r²SCAN+rVV10 predicts that tetragonal BaBi₂In (P4/mmm) has an E_hull of 88 meV atom⁻¹, a cohesive energy of 3.05 eV atom⁻¹, a total density of states (TDOS) at EF of 0.41 per eV per atom, an unrenormalized Sommerfeld coefficient γ0 of 3.84 mJ/(mol K²), a D_calc of 8.54 g cm⁻³ and a DFT+SOC formation energy of -0.591 eV atom⁻¹. r²SCAN+rVV10 gives hexagonal Bi₃Pr₅ (P6₃/mcm) (remark: 4f levels left out) an E_hull of 0.0 meV atom⁻¹, a total density of states (TDOS) at EF of 0.83 per eV per atom, an unrenormalized Sommerfeld coefficient γ0 of 15.60 mJ/(mol K²), a D_calc of 8.52 g cm⁻³ and a DFT+SOC formation energy of -0.949 eV atom⁻¹.